Calculated properties

Crystal	Space group	Theory	Remark	Result
Sc3O4Br	#123	HSE06	-	unit cell volume (Z = 1) 116.6 Å³
NbSnC2	#164	PET-OMAD-S (machine-learned potential)	-	unit cell volume 115.2 Å³; number of atoms in the cell 8
ScAuGe	#186	MS-PBEl	-	unit cell volume (Z = 2) 111.4 Å³
TiRuO4	Cmmm	GGA-PBEsol	-	unit cell volume (12 atoms) 125.3 Å³
Gd2SCl4	C2/c	r²SCAN+rVV10	-	unit cell volume 655.5 Å³; number of atoms in the cell 28
V2Pd5Rh	#139	r²SCAN	doubtful	unit cell volume 229.6 Å³; number of formula units Z 2
fcc platinum	-	HSE06+D3	-	unit cell volume (4 atoms) 58.52 Å³
InAl2AsSb2	#156	GGA-PBEsol	-	unit cell volume (Z = 1) 172.4 Å³